Formula	Space group	System	Theory	Remark	Result
FeTa2V	P4/mmm	-	TASK	doubtful	computed band gap 0.00 eV
Ga7Ir2Y3	Cmmm	-	DFT (r2SCAN)	-	plasma energy 4.32 eV; square root of the mean-square Fermi velocity 5.57 ×10⁵ m/s; electrical resistivity times electron MFP 15.8 ×10⁻¹⁶ Ω m²; plasma frequency along the direction where it is lowest 2.11 eV; largest principal plasma frequency 5.15 eV; resistivity scaling figure of merit ρλ for the best axis 11.2 ×10⁻¹⁶ Ω m²
CuMg5O6	C2/m	-	r2SCAN+U	-	atomic volume 9.3 Å³/atom
Ag2GeSTe2	Cmc21	substitutional Ni impurity at the Ge site	r2SCAN+rVV10 with HSE06 band edges	further charges may be stable	zero-phonon line energy E_ZPL for capture of a hole by the defect with charge -2 0.49 eV; relaxation energy for hole capture in charge state -2 0.04 eV; peak emission energy E_em for hole capture at charge -2 (if radiative) 0.44 eV; PL FWHM (300 K, hole capture, initial charge -2) 0.11 eV